Simulation summary

Compound & Space group & Method & Result \\
\hline
zinc metasilicate (ZnSiO$_{3}$) & Imm2 & SevenNet-l3i5+D3(BJ) (machine-learned potential) & unit cell volume (20 atoms) 176.9 Å³ \\
Nb$_{2}$Ca$_{3}$O$_{8}$ & R$\bar{3}$m & SevenNet-0 (machine-learned potential) & unit cell volume (hexagonal axes, 39 atoms) 590.3 Å³ \\